Simulation summary

| Formula | Space group | Case | Method | net magnetic moment of the vacancy supercell relative to the pristine supercell [Bohr magnetons] |
|---|---|---|---|---|
| Tl-1201 (CuO<sub>5</sub>Sr<sub>2</sub>Tl) | P4/mmm | V<sub>O</sub><sup>0</sup> defect | r2SCAN | 0.00 |